[r2SCAN+rVV10] AgBrOPb [#129]: volume of the conventional unit cell = 211.4 Å³, number of atoms in the cell = 8
[PET-OMAD-S (machine-learned potential)] CdMg2S2Se [#160]: volume of the conventional unit cell (hexagonal axes) = 438.9 Å³, number of atoms in the cell = 18
[AM05] Pt: volume of the conventional unit cell (4 atoms) = 59.60 Å³, volume per atom = 14.90 Å³
[DFT (r2SCAN)] MnRh2W [#123]: volume of the conventional unit cell (Z = 1) = 56.20 Å³
[DFT (r2SCAN)] zincblende BiIn: volume of the conventional unit cell (Z = 4) = 308.7 Å³, volume per atom = 38.58 Å³
[DFT (r2SCAN)] CNiZr3 [#63]: volume of the conventional unit cell = 335.0 Å³, number of atoms in the cell = 20
[DFT (PBEsol)] NiSiTi [#216]: volume of the conventional unit cell (12 atoms) = 168.3 Å³
[DFT (r2SCAN)] Y4NiSe2S [P2/m]: volume of the conventional unit cell = 184.3 Å³, number of formula units Z = 1
[DFT (PBEsol)] FeGe3K2Se8 [#4]: volume of the conventional unit cell (56 atoms) = 1556 Å³
[DFT (r2SCAN)] Ag4Ca3La2 [#164]: volume of the conventional unit cell (Z = 1) = 250.5 Å³
[DFT (PBEsol)] ScSeTe [#8]: volume of the conventional unit cell (12 atoms) = 312.7 Å³
[DFT (r2SCAN)] BeCN2 [#36]: volume of the conventional unit cell (16 atoms) = 120.6 Å³
[DFT (PBE)] Li2Zn2Ge [I41/amd]: volume of the conventional unit cell (Z = 4) = 334.0 Å³
[DFT (PBEsol)] C3TiW2 [#8]: volume of the conventional unit cell (12 atoms) = 123.8 Å³, volume per atom = 10.32 Å³
[r2SCAN+D3(BJ)] CS2 [#205]: volume of the conventional unit cell = 317.6 Å³, number of formula units Z = 4
[r2SCAN+rVV10] K4BeSb2 [R-3m]: volume of the conventional unit cell (hexagonal axes, Z = 3) = 833.7 Å³, volume per atom = 39.70 Å³
[DFT (r2SCAN)] B3Nb2 [#44]: volume of the conventional unit cell = 107.4 Å³, number of atoms in the cell = 10, volume per atom = 10.74 Å³
[r2SCAN+D3] Heusler Co2FeGe [Fm-3m]: volume of the conventional unit cell (16 atoms) = 183.0 Å³
[revTPSS] CdHg2MgTe4 [#111]: volume of the conventional unit cell (8 atoms) = 280.8 Å³, volume per atom = 35.10 Å³
[DFT (r2SCAN)] BaNaO6SbZr [#148]: volume of the conventional unit cell (hexagonal axes) = 802.8 Å³, number of atoms in the cell = 60
[PET-OMat-S (machine-learned potential)] IrSe2Zr6 [#189]: volume of the conventional unit cell (Z = 1) = 181.8 Å³
[DFT (PBEsol)] CuPt-ordered In0.5Ga0.5As: volume of the conventional unit cell (hexagonal axes, 12 atoms) = 305.6 Å³, volume per atom = 25.47 Å³
[DFT (r2SCAN)] ordered Sn0.25Si0.75 [#10]: volume of the conventional unit cell = 186.3 Å³, number of atoms in the cell = 8
[DFT (r2SCAN)] Fe2GdGeP [#107]: volume of the conventional unit cell (10 atoms) = 157.6 Å³
[DFT (r2SCAN)] NbSiTi [#156]: volume of the conventional unit cell (3 atoms) = 52.06 Å³, volume per atom = 17.35 Å³
[DFT (r2SCAN)] FeMoP2 [#194]: volume of the conventional unit cell (8 atoms) = 107.3 Å³
[hybrid DFT (HSE06)] Ni2P2Zr [#139]: volume of the conventional unit cell = 127.5 Å³, number of atoms in the cell = 10
[DFT (r2SCAN)] La2PtZn2 [#12]: volume of the conventional unit cell (Z = 4) = 493.8 Å³, volume per atom = 24.69 Å³
[hybrid DFT (HSE06)] Au3CdMn [#11]: volume of the conventional unit cell (10 atoms) = 178.6 Å³
[DFT (r2SCAN)] CoIrPt14 [#38]: volume of the conventional unit cell (32 atoms) = 483.2 Å³, volume per atom = 15.10 Å³
[PET-OMat-S (machine-learned potential)] Nb2ScZn [#123]: volume of the conventional unit cell = 72.98 Å³, number of atoms in the cell = 4
[DFT (r2SCAN)] KScSi [#129]: volume of the conventional unit cell (Z = 2) = 179.5 Å³, volume per atom = 29.92 Å³